* ZrNbN2 (space group P4/mmm): MACE-MPA-0 (machine-learned potential) volume of the conventional unit cell (Z = 1) 46.55 Å³
* LiVF₆ (space group C2/m): r2SCAN+D3(BJ) volume of the conventional unit cell (16 atoms) 196.4 Å³
* LaCN₂F (space group Cmcm): SevenNet-0 (machine-learned potential) volume of the conventional unit cell 269.4 Å³, number of atoms in the cell 20
* Fe₇Al₂ (space group P-3m1): r2SCAN meta-GGA volume of the conventional unit cell (Z = 1) 108.1 Å³
* VNbO4 (space group Imm2): GGA-PBE volume of the conventional unit cell 216.8 Å³, number of formula units Z 2
* Sc₃Co₂Pd (space group P4/mmm): HSE12 volume of the conventional unit cell 102.2 Å³, number of formula units Z 1
* Pd₂AgGa (space group I4/mmm): GGA-PBEsol volume of the conventional unit cell (Z = 2) 118.8 Å³
* Sn₂ZrTiO₆ (space group I4mm): DFT-LDA volume of the conventional unit cell 259.1 Å³, number of formula units Z 2, volume per atom 12.96 Å³
* MgCd2ZnO4 (space group P3m1): SevenNet-l3i5 (machine-learned potential) volume of the conventional unit cell (8 atoms) 117.2 Å³
* HfGeS₂ (space group R-3m): GGA-PBEsol volume of the conventional unit cell (hexagonal axes) 254.4 Å³, number of atoms in the cell 12
* hexagonal perovskite Ba₃LaRu₂O₉: r2SCAN meta-GGA volume of the conventional unit cell (30 atoms) 465.9 Å³
* W2Ni3Si (space group P63/mmc): r2SCAN meta-GGA volume of the conventional unit cell (12 atoms) 144.2 Å³
* Cs4AuHCl2 (space group P2/m): HSE06 hybrid DFT volume of the conventional unit cell (Z = 1) 349.6 Å³
* CsCl-type CsAu: r2SCAN+rVV10 volume of the conventional unit cell (Z = 1) 74.43 Å³
* Mg5Hf3 (space group P-6m2): r2SCAN meta-GGA volume of the conventional unit cell (Z = 1) 179.1 Å³
* Hf₃ZrSe₈ (space group R-3m): rev-vdW-DF2 volume of the conventional unit cell (hexagonal axes, 36 atoms) 924.9 Å³
* TaMo₅W₃ (space group Imm2): r2SCAN meta-GGA volume of the conventional unit cell (Z = 2) 288.2 Å³
* MgHfNi₂ (space group Cmmm): SevenNet-l3i5 (machine-learned potential) volume of the conventional unit cell (Z = 2) 124.7 Å³
* VCr₃Se₃S₃ (space group P1): r2SCAN+rVV10 (remark: not the ground state) volume of the conventional unit cell (10 atoms) 187.0 Å³
* NaIn3P2Te2 (space group P-4m2): GGA-PBEsol volume of the conventional unit cell 247.3 Å³, number of atoms in the cell 8, volume per atom 30.91 Å³
* PtAgPb (space group Imma): DFT-LDA volume of the conventional unit cell (12 atoms) 230.8 Å³
* CaAl₂SnO₆ (space group R32): GGA-PBEsol volume of the conventional unit cell (hexagonal axes) 301.6 Å³, number of atoms in the cell 30
* Nb6MoPd (space group I4/mmm): MACE-MPA-0 (machine-learned potential) volume of the conventional unit cell (Z = 2) 278.6 Å³, volume per atom 17.41 Å³
* Fr2SiSb2 (space group Ibam): r2SCAN+rVV10 volume of the conventional unit cell 873.2 Å³, number of atoms in the cell 20, volume per atom 43.66 Å³
* VMoN₂ (space group P312): HSE06 hybrid DFT volume of the conventional unit cell (12 atoms) 108.9 Å³
* MgSnF6 (space group Fm-3m): PET-MAD-S 1.6 (machine-learned potential) volume of the conventional unit cell (Z = 4) 489.5 Å³
* LiAgS (space group F-43m): PBE+D3(BJ) volume of the conventional unit cell 204.4 Å³, number of formula units Z 4
* BiScS₃ (space group Pnma): r2SCANh volume of the conventional unit cell 449.4 Å³, number of formula units Z 4
* ReRh₂ (space group Cmcm): AM05 volume of the conventional unit cell 163.9 Å³, number of atoms in the cell 12, volume per atom 13.66 Å³
* MgHgSe₂ (space group R3m): r2SCAN meta-GGA volume of the conventional unit cell (hexagonal axes, 12 atoms) 334.4 Å³
* Mg3Ni4Al8 (space group Fm-3m): GGA-PBEsol volume of the conventional unit cell (Z = 8) 1724 Å³
* In₅Al₃N₄Sb₄ (space group R3m): PET-OMAD-S (machine-learned potential) volume of the conventional unit cell (hexagonal axes, 48 atoms) 972.7 Å³